Simulation summary

r²SCAN predicts that monoclinic Cs<sub>2</sub>SiS<sub>3</sub> [C2/m, No. 12] has a crystal density of 3.20 g/cm3, a signed distance to the hull of all other phases (positive above) of -45 meV per atom and an atomization energy per atom of 3.82 eV/atom.

r²SCAN predicts that tetragonal Rh<sub>2</sub>YSb<sub>2</sub> [P4/nmm, No. 129] has a Rh–Sb nearest-neighbor distance of 2.53 Å and an Y–Sb nearest-neighbor distance of 3.31 Å.

r²SCAN+rVV10 predicts that orthorhombic AgTe<sub>5</sub> [Cmcm, No. 63] has a volume per atom of 29.5 Å^3/atom.

r²SCAN+rVV10 gives trigonal PtCo<sub>2</sub>La<sub>6</sub> [P-31m, No. 162] a R at λ = 450 nm of 55 %, a R at λ = 550 nm of 53 %, a R at λ = 633 nm of 54 % and a R at λ = 650 nm of 55 %.

r²SCAN predicts that hexagonal Sc<sub>3</sub>SbN<sub>2</sub> [P6<sub>3</sub>/mmc, No. 194] has a λ at the reflectance dip of 410 nm and a reflectivity at the bottom of the spectral dip of 24 %.

r²SCAN predicts that tetragonal MoCs<sub>2</sub>Cl<sub>5</sub> [P4/mmm, No. 123] (remark: not the ground state) has a formation energy per atom of -1.80 eV/atom.

r²SCAN gives the (11-20) surface of rhombohedral AlBiO<sub>3</sub> [R3m, No. 160] (O termination above BiAlO) an E<sub>CBM</sub> − E<sub>SS</sub> (lowest unoccupied surface state) of 0.17 eV and an isotropic part of the surface stress tensor (positive for tension) of 0.0 N/m.

r²SCAN gives orthorhombic Pd<sub>7</sub>Mg<sub>2</sub>Sb<sub>2</sub> [Imm2, No. 44] a Re ε<sub>r</sub> at 633 nm wavelength of -6.7 and an ε<sub>2</sub> at 633 nm of 16.

r²SCAN+U+rVV10 gives Rb2TlCu2Cl6 [P-1] a formation energy per atom of -1.33 eV/atom.

r²SCAN gives tetragonal AuRu<sub>3</sub>Y<sub>4</sub> [P4/mmm, No. 123] an imaginary part of the dielectric constant due to interband transitions at 3 eV of 9.6 and an imaginary part of the dielectric constant due to interband transitions at 5 eV of 8.5.

r²SCAN predicts that cubic FeMnVSi [F-43m, No. 216] has a vanadium 3d density of states at the Fermi energy per eV per vanadium atom of 0.080, a manganese 3d density of states at the Fermi energy per eV per manganese atom of 0.083, an iron 3d density of states at the Fermi energy per eV per iron atom of 0.082 and a silicon 3p density of states at the Fermi energy per eV per silicon atom of 0.002.

r²SCAN predicts that LaTaO4 [Cmc21] has an effective mass of electrons of 1.60 m_e.

HSEsol predicts that the (100) surface of monoclinic MnCaF<sub>6</sub> [C2/m, No. 12] (film 11.7 angstroms in thickness) has an E<sub>vac</sub> − E<sub>CBM</sub> of 5.58 eV.

r²SCAN gives tetragonal Ni<sub>4</sub>La<sub>2</sub>Ge<sub>3</sub>Sb [P4mm, No. 99] a bulk resistivity times mean free path along the axis where the product is largest of 14.1 ×10⁻¹⁶ Ω m².

r²SCAN+rVV10 gives rhombohedral AcI<sub>2</sub>F [R3m, No. 160] an electron effective mass m<sub>n</sub>* (density of states) of 1.1 m_e, an electron effective density of states (Nc) at 300 K of 2.9e+19 per cm³, an energy of the next conduction band above the lowest one of 1.48 eV, a hole effective mass of 1.7 m_e, a m<sub>h</sub>* (DOS) of 3.5 m_e and an effective density of states in the valence band at 300 K of 1.7e+20 per cm³.

r²SCAN gives monoclinic Pd<sub>6</sub>La<sub>2</sub>Ge [C2/m, No. 12] a formation energy per atom of -0.81 eV/atom.

r²SCAN gives ScMg3Cu8 [R3m] an elastic tensor component C<sub>11</sub> of 168 GPa, an elastic tensor component C<sub>12</sub> of 82.5 GPa, an elastic tensor component C<sub>13</sub> of 72.8 GPa, an elastic tensor component C<sub>33</sub> of 177 GPa, an elastic tensor component C<sub>44</sub> of 38.5 GPa and an elastic tensor component C<sub>14</sub> of -13.1 GPa.

r²SCAN+rVV10 with HSE06 band edges gives N on S's site in ZrS2 [P63mc] (site 2a at 0 0 0.12) (remark: further charges may be stable) a transition level (+1/-1) above E<sub>v</sub> of 0.04 eV and a transition level (+1/-1) below E<sub>c</sub> of 1.74 eV.

SevenNet-0+D3(BJ) (machine-learned potential) gives C26H10N4Se4 [P-1] a bulk modulus B<sub>0</sub> of 11 GPa.

r²SCAN predicts that tetragonal Sn<sub>3</sub>Ca [P4mm, No. 99] has a calcium 3d density of states at the Fermi energy per eV per calcium atom of 0.17, a tin 5s density of states at the Fermi energy per eV per tin atom of 0.019 and a tin 5p density of states at the Fermi energy per eV per tin atom of 0.20.

SCAN+rVV10 gives rhombohedral AgCd<sub>2</sub>RhMg<sub>4</sub> [R-3m, No. 166] a density of states N(E) averaged over approximately E<sub>F</sub> ± 0.2 eV of 0.320 states/eV per atom.

r²SCAN + spin-orbit coupling gives orthorhombic Ag<sub>2</sub>O<sub>3</sub> (silver sesquioxide) [Fdd2, No. 43] (remark: The undoped crystal's own electrons and holes change the coefficient by 10 μV/K or more up to 10¹⁹ per cm³ at 600 K and up to 10²⁰ at 900 K, and the second set's often at heavier doping and lower temperature too. Those values, of which some even have their sign reversed, hang on the gap, and on giving electrons and holes the same relaxation time. r2SCAN usually makes a gap too narrow. HSE06 gives these bands a gap of 1.71 eV) an intrinsic σ/τ along the a axis at 600 K of 0.025 ×10¹⁸ per Ω m s, an intrinsic σ/τ along the a axis at 900 K of 0.40 ×10¹⁸ per Ω m s, a b-axis electrical conductivity per relaxation time σ/τ of the undoped material at 600 K of 0.014 ×10¹⁸ per Ω m s, a b-axis electrical conductivity per relaxation time σ/τ of the undoped material at 900 K of 0.23 ×10¹⁸ per Ω m s, a ratio of c-axis electrical conductivity to relaxation time at 600 K without doping of 0.024 ×10¹⁸ per Ω m s and a ratio of c-axis electrical conductivity to relaxation time at 900 K without doping of 0.40 ×10¹⁸ per Ω m s.

r²SCAN+rVV10 shifted to the HSE06 gap predicts that monoclinic AlCeTlS<sub>4</sub> [P2<sub>1</sub>/m, No. 11] has a calculated absorption onset relative to the band gap of 0.01 eV, a direct optical absorption onset E<sub>onset</sub> at 10 μm⁻¹ of 1.92 eV, a direct optical absorption coefficient α at λ = 589 nm of 21 per μm and an ideal solar cell efficiency for a 0.5 μm thick absorber with direct absorption only of 32.9 %.

r²SCAN gives alpha-yttrium dicarbide an rms displacement of Y along c at 298 K of 0.077 Å, a √⟨u_⊥c²⟩ of Y at 298 K of 0.084 Å, an rms displacement of C along c at 298 K of 0.079 Å and a √⟨u_⊥c²⟩ of C at 298 K of 0.089 Å.